Simulation summary

Ca2Zn2Bi3 in #2, lead substitutional on bismuth (next to 1 Bi, 6 Ca and 1 Zn), substitution level 1/12 by HISS → density of states within about 0.4 eV of the Fermi level 0.119 states/eV per atom
Pd6CuGa in #123, neutral missing copper atom, simulation box of 32 atoms by r2SCAN+D3(BJ)-ATM → density of states within about 0.4 eV of the Fermi level 0.873 states/eV per atom
NiPtAl4 in #123 by r2SCAN+rVV10 → density of states within about 0.4 eV of the Fermi level 0.397 states/eV per atom, energy of mixing from PtAl2 and NiAl2 in the Fm-3m structure 5.771 meV/atom
GaAlNSb in #8, ordered, space group Cm, 50% unlike pairs by GGA-PBEsol (remark: doubtful: a label or description may not fit the structure that was computed) → density of states within about 0.4 eV of the Fermi level 0.252 states/eV per atom, energy relative to the Pmc21 order 17.30 meV/atom
TaW3S2Se6 in Pm, neutral Se vacancy (site 3 of 6), 24-atom cell by HISS (remark: doubtful: the average over energy may be far from the value at the Fermi level itself, and can even change the other way) → density of states within about 0.4 eV of the Fermi level 0.068 states/eV per atom
Ti4VAl2C3 in #160 by HSE06 → density of states within about 0.4 eV of the Fermi level 0.301 states/eV per atom
ScCu9In2 in #12, neutral missing copper atom (site 3 of 3), simulation box of 36 atoms by r²SCAN → density of states within about 0.4 eV of the Fermi level 0.464 states/eV per atom
L12 VCo3, niobium substitutional on cobalt, 4.17% Nb doping by HSE06 → density of states within about 0.4 eV of the Fermi level 0.355 states/eV per atom
Co2PtNi3Al6 in #10 by GGA-PBEsol → density of states within about 0.4 eV of the Fermi level 0.490 states/eV per atom, spin polarisation near the Fermi level 2.06 %, largest spin moment on one atom 0.523 μB
InAu2Bi in P1 by HISS+SOC → density of states within about 0.4 eV of the Fermi level 0.331 states/eV per atom
CaY2Cu in #123, lithium substitutional on copper, substitution level 1/8 by r²SCAN → density of states within about 0.4 eV of the Fermi level 1.058 states/eV per atom
Ta4V6PbSi in #164, constrained to the Ta4V6GeSi lattice by GGA-PBEsol → density of states within about 0.4 eV of the Fermi level 0.965 states/eV per atom
TaNb2V3Mn6 in #65 by SG4 → density of states within about 0.4 eV of the Fermi level 0.514 states/eV per atom, energy of mixing from NbVMn2 and TaVMn2 in the P4/mmm structure 0.339 meV/atom
Nb2MoAl3N6 in #156, neutral missing aluminum atom (site 3 of 3), simulation box of 48 atoms by r²SCAN → density of states within about 0.4 eV of the Fermi level 0.418 states/eV per atom
Ge5Si10C in #156, (0001)-plane biaxial strain: -1% by GGA-PBEsol → density of states within about 0.4 eV of the Fermi level 0.090 states/eV per atom, energy relative to the unstrained cell 2.738 meV/atom, mean in-plane stress, positive in tension -2.154 GPa
Fe6GaGe in P-6m2 by r²SCAN → density of states within about 0.4 eV of the Fermi level 0.541 states/eV per atom, spin polarisation near the Fermi level -30.14 %, largest spin moment on one atom 2.478 μB
Zr3SiO in #63, lead substitutional on zirconium (site 2 of 2), 5.56% Pb doping by r2SCAN+rVV10 → density of states within about 0.4 eV of the Fermi level 0.431 states/eV per atom
FeSnPb in #46, antiferromagnetic order between adjacent (110) planes by r²SCAN → density of states within about 0.4 eV of the Fermi level 0.670 states/eV per atom, largest spin moment on one atom 2.851 μB, energy relative to the ferromagnetic start 167.0 meV per Fe atom
dinickel phosphide in #140 by LDA → density of states within about 0.4 eV of the Fermi level 0.612 states/eV per atom
ordered Hf0.5Zr0.5CuGa in #187, ε_[0001] = +1%, uniaxial by HSE06 → density of states within about 0.4 eV of the Fermi level 0.510 states/eV per atom, energy relative to the unstrained cell 0.275 meV/atom, uniaxial stress, positive in tension 1.087 GPa
Rh3Co13 in #187 by r2SCAN+rVV10 → density of states within about 0.4 eV of the Fermi level 0.801 states/eV per atom, spin polarisation near the Fermi level -64.61 %, largest spin moment on one atom 2.061 μB
Rh3Si in #140, indium substitutional on silicon, substitution level 1/8 by r²SCAN → density of states within about 0.4 eV of the Fermi level 0.829 states/eV per atom
purple plague (AuAl2), germanium substitutional on gold, substitution level 1/8 by GGA-PBEsol → density of states within about 0.4 eV of the Fermi level 0.255 states/eV per atom
Sc6As2PSe3 in #12 by HSE06 → density of states within about 0.4 eV of the Fermi level 0.324 states/eV per atom